When NaLiNb2Se4 [P-3m1] (at 600 K) is calculated with r²SCAN, the lattice thermal conductivity is 3.9 W/(m K), the isotopically pure lattice thermal conductivity is 4.0 W/(m K), the lattice thermal conductivity in 100 nm grains is 3.1 W/(m K), the lattice thermal diffusivity is 1.9 mm²/s, the isochoric heat capacity is 2.10 MJ/(m³ K) and the heat capacity weighted anharmonic linewidth percent of frequency is 4.8. When CdAl4As4S [No. 160] (at T = 600 K) is calculated with r²SCAN, the lattice thermal conductivity (a) is 11 W/(m K), the lattice thermal conductivity (b) is 11 W/(m K) and the lattice thermal conductivity (c) is 3.5 W/(m K).